* LaTa2O5N (P21): DFT (r2SCAN) bulk modulus 178 GPa
* CaPtBi (Pnma): DFT (r2SCAN) quadrupole coupling size (Bi) 224 MHz, highest NQR line (Bi) 37.3 MHz
* U2PuO6 (Immm, no. 71): r2SCAN+U energy above hull 5 meV/atom, density 11.15 g/cm³
* Hf3FeCo8 (R3m, no. 160): DFT (r2SCAN) magnetic moment 1.07 μB per atom
* Pd3Ag4Au4 (Amm2, no. 38): DFT (r2SCAN) reflectance (450 nm) 51 %, reflectance (550 nm) 55 %, reflectance (633 nm) 58 %, reflectance (650 nm) 59 %
* TiFe4Ga (F-43m, no. 216): DFT (r2SCAN) volume 12.8 Å³ per atom
* TaSi (011) (Immm, no. 71), Si-terminated, with Ta beneath: DFT (r2SCAN) surface energy 2.13 J/m²
* TiHf2NbO8 (Cmm2): DFT (r2SCAN) lattice constant a 6.712 Å, lattice constant b 6.777 Å, lattice constant c 6.289 Å